Calculated properties

Q: What does DFT (r2SCAN) give for tetragonal Li2BaBe4O6 (space group P4/ncc) (evaluated at temperature T = 300 K)?
A: The cutoff frequency for 50% of the phonon heat transport is 70 1/cm and the cutoff frequency for 90% of the phonon heat transport is 321 1/cm.

Task: estimate the r2SCAN+rVV10 result for monoclinic GeAs (evaluated at temperature T = 300 K).
Answer: cutoff frequency for 50% of the phonon heat transport 50 1/cm and cutoff frequency for 90% of the phonon heat transport 107 1/cm

Task: estimate the DFT (r2SCAN) result for tetragonal Na5Co2S4Br (space group I4mm) (evaluated at temperature T = 300 K).
Answer: cutoff frequency for 50% of the phonon heat transport 41 1/cm and cutoff frequency for 90% of the phonon heat transport 131 1/cm

Q: What does r2SCAN+U give for orthorhombic perovskite YCoO3 (evaluated at temperature T = 300 K)?
A: The cutoff frequency for 50% of the phonon heat transport is 84 1/cm and the cutoff frequency for 90% of the phonon heat transport is 250 1/cm.